| Formula | Symmetry | Method | Remark | Result |
|---|---|---|---|---|
| Ge2 O6 Tl1 V1 | No. 15 | DFT-r2SCAN | another spin order may be lower | net moment per formula unit 2.0 μB |
| Cl6 Cs1 Fe1 Mn1 | No. 149 | r2SCAN+U+rVV10 | - | net magnetic moment 0.00 μB per formula unit |